DFT results

When monoclinic Ba₁₀SrCa₆ [C2/m] is calculated with r2SCAN, the log-log slope of magnetic moment versus volume is 0.05 and the bulk modulus is 9.9 GPa. We ran r2SCAN on MnAu5Al [P4/mmm] and found that its log-log slope of magnetic moment versus volume is 0.20 and its bulk modulus is 129 GPa. We ran r2SCAN on tetragonal TiMnPd₂ [I4/mmm] and found that its log-log slope of magnetic moment versus volume is 0.63 and its bulk modulus is 153 GPa. When Fe3Sn2Ge [P6/mmm] is calculated with r2SCAN, the log-log slope of magnetic moment versus volume is 0.89 and the bulk modulus is 102 GPa. We ran r2SCAN on tetragonal VZn₃ [P4/mmm] and found that its log-log slope of magnetic moment versus volume is 3.12 and its bulk modulus is 102 GPa. When tetragonal LaScGa [P4/nmm] is calculated with r2SCAN, the log-log slope of magnetic moment versus volume is 0.59 and the bulk modulus is 54.2 GPa. When monoclinic Sr₃TaO₆ [C2/m] is calculated with r2SCAN, the log-log slope of magnetic moment versus volume is 0.28 and the bulk modulus is 101 GPa. When orthorhombic YTiS₃ [Pnma] is calculated with r2SCAN, the log-log slope of magnetic moment versus volume is 0.28 and the bulk modulus is 84.8 GPa. We ran r2SCAN on monoclinic MnPd₄Pt [P2/m] and found that its log-log slope of magnetic moment versus volume is 0.34 and its bulk modulus is 181 GPa. When Pt2CrS6 [C2/m] is calculated with r2SCAN+rVV10, the log-log slope of magnetic moment versus volume is 0.37 and the bulk modulus is 46.6 GPa. We ran r2SCAN on cubic MnRuRhAl [F4̄3m] and found that its log-log slope of magnetic moment versus volume is 0.70 and its bulk modulus is 208 GPa. When monoclinic CuFe₂O₂(PO₄)₂ [P2₁/c] is calculated with r2SCAN+U, the log-log slope of magnetic moment versus volume is 0.13 and the bulk modulus is 86.3 GPa. We ran r2SCAN on Sc6NiSi2 [P-62m] and found that its log-log slope of magnetic moment versus volume is -0.27 and its bulk modulus is 83.8 GPa. We ran r2SCAN on hexagonal FeNi₆Rh [P6̄m2] and found that its log-log slope of magnetic moment versus volume is 0.77 and its bulk modulus is 213 GPa. We ran r2SCAN on cubic NbMnFe₄ [F4̄3m] and found that its log-log slope of magnetic moment versus volume is 0.93 and its bulk modulus is 161 GPa. When Sc2Co12P7 [P-6] is calculated with r2SCAN, the log-log slope of magnetic moment versus volume is 1.90 and the bulk modulus is 216 GPa.